compound, symmetry, method, interband contribution to ε2 at 0.5 eV, interband contribution to ε2 at 0.75 eV, interband contribution to ε2 at 1 eV, interband contribution to ε2 at 1.25 eV, interband contribution to ε2 at 1.5 eV, interband contribution to ε2 at 2 eV
Ca-Ag-Ga compound CaAg4Ga, F-43m, r2SCAN, 84, 17, 22, 36, 31, 20